Simulation summary

At the hybrid DFT (HSE06) level, Ca₅Ir₃S₆O₆ in P6̄2m, no. 189 (remark: doubtful) shows a unit cell volume of 346.9 Å³, a number of atoms in the cell of 20 and a volume per atom of 17.35 Å³.

At the mBEEF level, W₃Pb intermetallic in Pm3̄n, no. 223 shows a unit cell volume of 134.3 Å³ and a number of formula units Z of 2.

According to hybrid DFT (HSE06), Cs₂Na₂Tc₂O₃(PO₄)₂ in R32, no. 155 has a unit cell volume (hexagonal axes) of 907.4 Å³ and a number of formula units Z of 3.

According to DFT (r2SCAN), CaZnSn4 in Immm has a unit cell volume of 313.8 Å³, a number of atoms in the cell of 12 and a volume per atom of 26.15 Å³.

At the DFT (r2SCAN) level, thallium silver cadmium telluride (TlAgCdTe₃) in Cm, no. 8 shows a unit cell volume (Z = 2) of 423.5 Å³.

At the DFT-PBE level, tantalum germanide (TaGe) in P6₃/mmc, no. 194 shows a unit cell volume of 88.82 Å³ and a number of atoms in the cell of 4.

According to DFT (r2SCAN), La₈CoRh₂Au intermetallic in P2/m, no. 10 has a unit cell volume (12 atoms) of 380.4 Å³.

At the DFT (r2SCAN) level, lithium copper arsenide (Li₂CuAs) in F4̄3m, no. 216 shows a unit cell volume of 209.1 Å³ and a number of atoms in the cell of 16.

At the hybrid DFT (HSE06) level, NbCu₇ intermetallic in Fm3̄m, no. 225 (remark: doubtful) shows a unit cell volume of 420.8 Å³ and a number of formula units Z of 4.

According to DFT-PBEsol, iron nickel hafnium oxide (FeNiHf₂O₆) in R3, no. 146 has a unit cell volume (hexagonal axes) of 335.9 Å³ and a number of atoms in the cell of 30.

According to DFT (r2SCAN), CaHf3N4 in C2/m has a unit cell volume (16 atoms) of 193.4 Å³ and a volume per atom of 12.09 Å³.

At the DFT (r2SCAN) level, Li2NbF6 in P312 shows a unit cell volume (9 atoms) of 98.39 Å³.

According to DFT-PBEsol, Ag₄Hg₂Sn₂Se₇S in Pm, no. 6 has a unit cell volume (16 atoms) of 430.4 Å³.

At the DFT (r2SCAN) level, Sr₃ZnGa₂ intermetallic in Cmmm, no. 65 shows a unit cell volume (Z = 2) of 351.4 Å³ and a volume per atom of 29.28 Å³.

According to DFT-PBEsol, InGaN2 in R3m has a unit cell volume (hexagonal axes, 12 atoms) of 160.3 Å³ and a volume per atom of 13.36 Å³.

At the r²SCAN+rVV10 level, rubidium gold telluride (RbAuTe₂) in P4/mbm, no. 127 shows a unit cell volume (8 atoms) of 277.9 Å³.

At the DFT-PBEsol level, L12 Pt₃Sn shows a unit cell volume (Z = 1) of 64.09 Å³ and a volume per atom of 16.02 Å³.

According to DFT (r2SCAN), cobalt palladium silicide (CoPdSi₂) in P2₁, no. 4 has a unit cell volume of 97.96 Å³ and a number of formula units Z of 2.

According to DFT-PBEsol, tungsten chromium aluminum nitride (W₂CrAlN₂) in P4mm, no. 99 has a unit cell volume of 66.69 Å³ and a number of atoms in the cell of 6.

According to SevenNet-l3i5+D3(BJ) (machine-learned potential), C₁₄H₂₀AuF₁₂N₂O₂ in P2/c, no. 13 has a unit cell volume of 985.3 Å³, a number of atoms in the cell of 102 and a volume per atom of 9.660 Å³.

According to PET-OMat-S (machine-learned potential), geikielite (MgTiO3) in R-3 has a unit cell volume (hexagonal axes) of 316.5 Å³ and a number of formula units Z of 6.

According to DFT-PBE, ruthenium cobalt silicide (RuCoSi₄) in P4/mmm, no. 123 has a unit cell volume of 83.42 Å³ and a number of formula units Z of 1.

At the DFT (LDA) level, PbZn₂SeTe₂ in Imm2, no. 44 shows a unit cell volume of 372.4 Å³ and a number of atoms in the cell of 12.

According to DFT (r2SCAN), Nb₈RhSi₂Sb₄ in I4̄2m, no. 121 has a unit cell volume (Z = 2) of 543.9 Å³ and a volume per atom of 18.13 Å³.